With DFT (r2SCAN), we obtain for CoSeS (Pmn2_1) a modulus of rigidity (G) of 56.3 GPa, an E of 144 GPa, a Poisson's ratio ν of 0.28, a ρ of 5.92 g cm⁻³, a K of 108 GPa and a universal anisotropy index A^U of 0.39.
Calculations on NbCo2B (P2_1/c) with DFT (r2SCAN) yield a modulus of rigidity (G) of 150 GPa, an E of 372 GPa, a Poisson's ratio ν of 0.24, a ρ of 8.54 g cm⁻³, a K of 241 GPa and a universal anisotropy index A^U of 0.18.